Simulation summary

Within r²SCAN+U, MgFe2O4 (Fd-3m) is found to have a formation energy relative to the convex hull of 44 meV per atom and a calculated density of 4.38 g cm⁻³. Measurements on it find a density of 4.52 g/cm³ (spinel, X-ray density).
molybdenum dioxide (R3m) was studied in r²SCAN+U+rVV10, where its formation energy relative to the convex hull equals 299 meV per atom and its calculated density equals 6.33 g cm⁻³. Experiment gives MoO2 (monoclinic, P21/c) a density of 6.44 g/cm³.
Co₇Ba₆F₂₆ (Cm) was studied in r²SCAN+U, where its formation energy relative to the convex hull equals 2 meV per atom and its calculated density equals 5.19 g cm⁻³.
Within r²SCAN+rVV10, C₆H₃Cl₂OTl (P2₁/c) is found to have a formation energy relative to the convex hull of 339 meV per atom, a cohesive energy of the solid of 4.92 eV per atom, a calculated density of 3.34 g cm⁻³ and a formation enthalpy with spin-orbit coupling of -0.208 eV per atom.